Calculated properties

Within rev-vdW-DF2, SrCd2Br6 (space group C2/m) is found to have a volume of the unit cell (18 atoms) of 565.6 Å³.

Within PBEsol, copper iron disulfide (space group I$\bar{4}$2d, no. 122) (remark: not the ground state; doubtful) is found to have a volume of the unit cell (16 atoms) of 252.2 Å³.

gallium monoarsenide (space group R$\bar{3}$m, no. 166) was studied in LDA, where its volume of the unit cell (hexagonal axes) equals 268.6 Å³ and its number of formula units Z equals 6.

Within SevenNet-l3i5 (machine-learned potential), 21R-carborundum (space group R3m, no. 160) is found to have a volume of the unit cell (hexagonal axes) of 440.8 Å³ and a number of formula units Z of 21.

As3 Ga1 In2 (space group P6$_{3}$mc, no. 186) was studied in PET-OMat-S (machine-learned potential), where its volume of the unit cell (Z = 2) equals 333.0 Å³.

Li2SbNbO6 (space group P4/m) was studied in SevenNet-l3i5 (machine-learned potential), where its volume of the unit cell (Z = 1) equals 116.5 Å³.

Within r2SCAN+U, FeSbO4 (space group Cmmm) is found to have a volume of the unit cell (Z = 2) of 133.4 Å³.

As1 In2 Sb1 (space group P$\bar{4}$m2, no. 115) was studied in PBEsol, where its volume of the unit cell equals 125.5 Å³, its number of atoms in the cell equals 4 and its volume per atom equals 31.39 Å³.

Within PBEsol, NaNb4O5F (space group P4/mmm) is found to have a volume of the unit cell of 140.3 Å³ and a number of atoms in the cell of 11.

Within HSE06, Al1 Bi1 O2 (space group C2/m, no. 12) is found to have a volume of the unit cell (8 atoms) of 108.3 Å³.

Within r2SCAN, Co1 Cs1 O6 Ti2 (space group P$\bar{3}$1m, no. 162) is found to have a volume of the unit cell (Z = 1) of 157.0 Å³.

Within r2SCANh, matlockite-type lead bromide fluoride is found to have a volume of the unit cell (6 atoms) of 134.6 Å³ and a volume per atom of 22.44 Å³.

Ag3 Sn1 Te2 (space group C2/m, no. 12) was studied in r2SCAN+rVV10, where its volume of the unit cell equals 658.1 Å³ and its number of atoms in the cell equals 24.

B1 Mg1 (space group R$\bar{3}$m, no. 166) was studied in PBEsol, where its volume of the unit cell (hexagonal axes, Z = 6) equals 150.4 Å³.

Within r2SCAN, C6 Mo1 Nb1 W4 (space group P$\bar{6}$m2, no. 187) is found to have a volume of the unit cell of 126.9 Å³ and a number of atoms in the cell of 12.

Al1 N2 Ti1 (space group R$\bar{3}$m, no. 166) was studied in PBEsol, where its volume of the unit cell (hexagonal axes, 12 atoms) equals 106.1 Å³.

Ca1 Ni1 P2 Pd1 (space group I$\bar{4}$m2, no. 119) was studied in PBEsol, where its volume of the unit cell equals 151.0 Å³ and its number of atoms in the cell equals 10.

Within SevenNet-0 (machine-learned potential), Mo1 Ti7 (space group P4/mmm, no. 123) (remark: doubtful: it relaxed to a cell whose proportions differ from the given one's by over 8%) is found to have a volume of the unit cell of 134.1 Å³, a number of atoms in the cell of 8 and a volume per atom of 16.77 Å³.

dibarium silicate (space group Fddd, no. 70) was studied in HSE06, where its volume of the unit cell equals 978.7 Å³ and its number of formula units Z equals 8.

Within PET-OMAD-S (machine-learned potential), Sb4 Se3 Te3 (space group C2/m, no. 12) is found to have a volume of the unit cell of 585.2 Å³, a number of atoms in the cell of 20 and a volume per atom of 29.26 Å³.

Within r2SCAN, Er1 Ge6 Rh4 (space group I$\bar{4}$2m, no. 121) is found to have a volume of the unit cell (Z = 2) of 382.4 Å³ and a volume per atom of 17.38 Å³.

Within PBEsol, Co3 Ir1 Ni1 (space group Imm2, no. 44) is found to have a volume of the unit cell of 111.6 Å³, a number of formula units Z of 2 and a volume per atom of 11.16 Å³.

Within HSE06, magnesium metastannate (space group Cmcm, no. 63) is found to have a volume of the unit cell (20 atoms) of 215.7 Å³.

Ga1 Si1 (space group I$\bar{4}$m2, no. 119) was studied in r2SCAN, where its volume of the unit cell (Z = 2) equals 67.25 Å³.